Calculated properties

La2Ni3P4 (P-4m2) / r²SCAN / nearest neighbours (Ni–P) 2.30 Å / nearest neighbours (La–Ni) 2.95 Å